Calculated properties

According to vdW-DF3-opt1, Ga3BiTe2 (gallium bismuth telluride) (I4/mmm) has a unit cell volume of 303.3 Å³ and a number of atoms in the cell of 12.
At the r2SCAN+D4 level, W3Se4 (R-3) shows a unit cell volume (hexagonal axes) of 900.5 Å³ and a number of formula units Z of 6.
According to PBE0, TlEr2TaW2O12 (C2/c) has a unit cell volume (Z = 4) of 1460 Å³ and a volume per atom of 20.28 Å³.
According to optB88-vdW, zinc indium selenide (ZnIn2Se4) (R3m) has a unit cell volume (hexagonal axes) of 579.6 Å³ and a number of atoms in the cell of 21.
According to HSE06, Mg2HfSn3I14 (magnesium hafnium tin iodide) (P1) has a unit cell volume of 904.2 Å³, a number of atoms in the cell of 20 and a volume per atom of 45.21 Å³.
At the r2SCAN level, CaHF (P42/mmc) shows a unit cell volume of 159.5 Å³, a number of formula units Z of 4 and a volume per atom of 13.29 Å³.
At the r2SCAN level, Pd2AuTe6 (palladium gold telluride) (P-31c) shows a unit cell volume (Z = 2) of 456.1 Å³.
According to r2SCAN, MoCoSi (molybdenum cobalt silicide) (F-43m) has a unit cell volume of 167.9 Å³ and a number of formula units Z of 4.
According to PBEsol, HfTa2W3C6 (hafnium tantalum tungsten carbide) (P4mm) has a unit cell volume of 128.8 Å³ and a number of formula units Z of 1.
At the r2SCAN level, Sr2ScTaO6 (strontium scandium tantalum oxide) (P4/mmm) shows a unit cell volume of 133.7 Å³ and a number of atoms in the cell of 10.
According to PBE+U, PrCrNbO6 (praseodymium chromium niobium oxide) (C2) has a unit cell volume (36 atoms) of 470.9 Å³ and a volume per atom of 13.08 Å³.
According to MACE-MPA-0 (machine-learned potential), TaIr2Al (P4/mmm) has a unit cell volume (4 atoms) of 59.59 Å³.